Calculated properties

We ran PET-OMAD-S (machine-learned potential) on β-PbF₂ and found that its unit-cell volume (12 atoms) is 205.3 Å³.
When Y2CoZn3 [Cm] is calculated with r2SCAN meta-GGA, the unit-cell volume is 229.4 Å³ and the number of atoms in the cell is 12.
We ran r2SCAN+U on Li₄Fe₄MoO₁₀ [#12] and found that its unit-cell volume is 368.2 Å³ and its number of atoms in the cell is 38.
We ran r2SCAN+rVV10 on trigonal GeSb₄Te₇ and found that its unit-cell volume (12 atoms) is 381.4 Å³ and its volume per atom is 31.78 Å³.
We ran DFT (PBEsol) on MgMnIr₂ [#166] and found that its unit-cell volume (hexagonal axes, Z = 3) is 165.0 Å³ and its volume per atom is 13.75 Å³.
When Cu2MnSiSSe3 [Cm] is calculated with DFT (PBEsol), the unit-cell volume (16 atoms) is 323.0 Å³ and the volume per atom is 20.19 Å³.
When TaVO₄ [#109] is calculated with r2SCAN meta-GGA, the unit-cell volume (24 atoms) is 265.0 Å³ and the volume per atom is 11.04 Å³.
When ordered In₀.₄Ga₀.₆As₀.₈Sb₀.₂ [#160] is calculated with BEEF-vdW, the unit-cell volume (hexagonal axes, 30 atoms) is 838.0 Å³.
We ran MACE-MPA-0+D3(BJ) (machine-learned potential) on TaOI₂ [#12] and found that its unit-cell volume is 431.0 Å³ and its number of formula units Z is 4.
When HfZrW₄ [#216] is calculated with optB88-vdW, the unit-cell volume is 444.8 Å³ and the number of formula units Z is 4.
We ran r2SCAN meta-GGA on hcp Li and found that its unit-cell volume (2 atoms) is 42.30 Å³.
When AlB2-type NbB₂ [#191] is calculated with PET-OMat-S (machine-learned potential), the unit-cell volume is 28.05 Å³, the number of formula units Z is 1 and the volume per atom is 9.349 Å³.
We ran DFT (PBEsol) on Mg₃SnO [#221] and found that its unit-cell volume is 82.05 Å³, its number of atoms in the cell is 5 and its volume per atom is 16.41 Å³.
When Cu₂SiO₄ [#141] is calculated with SevenNet-l3i5 (machine-learned potential), the unit-cell volume (28 atoms) is 310.5 Å³.
We ran r2SCAN meta-GGA on Sn12As2P7 [P-3m1] and found that its unit-cell volume (Z = 1) is 496.4 Å³ and its volume per atom is 23.64 Å³.
When AlNbO₄ [#4] is calculated with DFT (PBE), the unit-cell volume (12 atoms) is 141.4 Å³ and the volume per atom is 11.78 Å³.